Calculated properties

With r²SCAN, we obtain for rhombohedral VSiO2 (space group R-3m) an enthalpy of formation of -1.84 eV per atom.
With r²SCAN, we obtain for monoclinic Ca5MnS6 (space group C2/m) a mean on-site interatomic force constant (IFC) for Ca of 94 N/m, a mean on-site interatomic force constant (IFC) for Mn of 38 N/m and a mean on-site interatomic force constant (IFC) for S of 94 N/m.